First-principles data

GeSi3 in C2, No. 5 / MACE-MPA-0 (machine-learned potential) / unit cell volume 306.3 Å³ / number of formula units Z 4 / volume per atom 19.14 Å³
TlO (thallium oxide) in R-3m, No. 166 / HSE06+D3 / unit cell volume (hexagonal axes) 191.8 Å³ / number of atoms in the cell 12
calcium pyroniobate (Ca2Nb2O7) in Cmc21, No. 36 / r²SCAN / unit cell volume 572.1 Å³ / number of atoms in the cell 44
Pt-Pd-Hg compound Pt2Pd2Hg in Immm, No. 71 / PET-OMat-S (machine-learned potential) / unit cell volume 164.7 Å³ / number of formula units Z 2
Li-Ca-Al compound LiCaAl6 in Fm-3m, No. 225 / r²SCAN / unit cell volume (32 atoms) 576.6 Å³
Mg4TeSe3 in R-3m / r2SCAN+rVV10 / unit cell volume (hexagonal axes) 520.3 Å³ / number of atoms in the cell 24 / volume per atom 21.68 Å³
GeSi in Pmma, No. 51 / PBEsol / unit cell volume 85.77 Å³ / number of formula units Z 2 / volume per atom 21.44 Å³
FrKBr2 (francium potassium bromide) in R-3m, No. 166 / PBEsol / unit cell volume (hexagonal axes, Z = 3) 501.3 Å³ / volume per atom 41.78 Å³
Mn-Co compound MnCo in Cmmm, No. 65 / PBEsol (remark: not the ground state; doubtful) / unit cell volume (Z = 6) 125.1 Å³
V-Cu compound VCu in P4/nmm, No. 129 / r²SCAN / unit cell volume (8 atoms) 100.8 Å³
Tl2SnBr6 (thallium tin bromide) in Fm-3m, No. 225 / HSEsol / unit cell volume 1124 Å³ / number of atoms in the cell 36
ScHf3Pt4Ge4 (scandium hafnium platinum germanide) in P-43m, No. 215 / LDA / unit cell volume 223.3 Å³ / number of formula units Z 1